Calculations on Ba2ZrO4 in Pbam with r2SCAN yield a unit-cell volume (14 atoms) of 237.9 Å³ and a volume per atom of 16.99 Å³.
With r2SCAN+rVV10, we obtain for YbPo in Fm-3m a unit-cell volume of 263.0 Å³, a number of formula units Z of 4 and a volume per atom of 32.88 Å³.
With r2SCAN, we obtain for Hf4MoCN4 in I4mm a conventional cell volume of 228.7 Å³, a number of atoms in the cell of 20 and a volume per atom of 11.44 Å³.
With r2SCAN+rVV10, we obtain for pyrochlore yttrium dititanate in Fd-3m a cell volume of 1022 Å³ and a number of formula units Z of 8.